Computed values

cubic perovskite cesium lead chloride by MS2 → cell volume 181.2 Å³, number of atoms in the cell 5
W2MoSi6 (C222) by r2SCAN meta-GGA → cell volume 241.0 Å³, number of atoms in the cell 18
Li2ReBr4Cl2 (P-1, No. 2) by BEEF-vdW (remark: not the ground state) → unit-cell volume (Z = 1) 239.7 Å³, volume per atom 26.63 Å³
Ag9InSn2 (P-6m2, No. 187) by PET-OMat-S (machine-learned potential) → unit cell volume (Z = 1) 237.8 Å³
wurtzite cadmium telluride (P63mc, No. 186) by PBEsol+D3 → unit cell volume 133.5 Å³, number of atoms in the cell 4, volume per atom 33.39 Å³
La8AuZn2 (C2/m) by r2SCAN meta-GGA → volume of the conventional unit cell (Z = 2) 688.9 Å³, volume per atom 31.31 Å³
Ti2Ru4Ni2Al3Si (I4mm, No. 107) by r2SCAN meta-GGA → unit-cell volume (24 atoms) 315.0 Å³
CdNbNi2 (P4/mmm, No. 123) by r2SCAN+rVV10 → volume of the unit cell (Z = 1) 56.96 Å³
NbMoPtAl5 (Pmm2, No. 25) by DFT (PBEsol) → unit cell volume (8 atoms) 121.4 Å³
W2CGe (P63/mmc, No. 194) by DFT (PBEsol) → cell volume 105.2 Å³, number of atoms in the cell 8
Sr2LaSbO6 (C2/m, No. 12) by MACE-MPA-0 (machine-learned potential) → volume of the unit cell 312.2 Å³, number of atoms in the cell 20
BaSrZr3O8 (Cm, No. 8) by MACE-MPA-0 (machine-learned potential) → volume of the conventional unit cell (Z = 2) 431.0 Å³
Pb2ZrHfO6 (P4/mmm, No. 123) by RPBE → conventional cell volume (10 atoms) 148.3 Å³
FeCoSi2 (R3, No. 146) by r2SCAN meta-GGA → cell volume (hexagonal axes) 513.6 Å³, number of formula units Z 12
Au5Cu3 (P4/mmm, No. 123) by DFT (PBEsol) → unit cell volume (Z = 1) 119.4 Å³
CuVO2 (C2/m, No. 12) by r2SCAN+U → unit cell volume (Z = 2) 90.48 Å³
Fe2CoMn (R-3m, No. 166) by DFT (PBEsol) (remark: doubtful) → unit-cell volume (hexagonal axes, Z = 3) 123.2 Å³
In3GaP3Bi (Cm, No. 8) by PET-OMAD-S (machine-learned potential) → conventional cell volume (16 atoms) 423.8 Å³, volume per atom 26.48 Å³
Ba2Sr4Te5S (P-1, No. 2) by MACE-MPA-0 (machine-learned potential) → unit cell volume (12 atoms) 460.8 Å³
Sc3SnB (Pm-3m) by DFT (PBE) → cell volume V (Z = 1) 100.8 Å³
TaIrAuNi (I-4m2, No. 119) by HSE06 hybrid DFT → volume of the conventional unit cell (8 atoms) 116.6 Å³
Pb3HgS4 (P3m1, No. 156) by r2SCAN meta-GGA → cell volume V 260.0 Å³, number of formula units Z 1, volume per atom 32.50 Å³
PtHf11S24 (P-31m, No. 162) by HSE06+D3 → conventional cell volume 755.6 Å³, number of atoms in the cell 36
RhIr7 (Fm-3m, No. 225) by GFN1-xTB (tight binding) → cell volume V 482.1 Å³, number of atoms in the cell 32, volume per atom 15.06 Å³